Within HSE03, Hf2AlSi2 (space group Immm) is found to have a conventional cell volume (10 atoms) of 167.1 Å³ and a volume per atom of 16.71 Å³.
ScMn2C2 (space group Fddd) was studied in GGA-PBEsol, where its conventional cell volume (40 atoms) equals 416.7 Å³ and its volume per atom equals 10.42 Å³.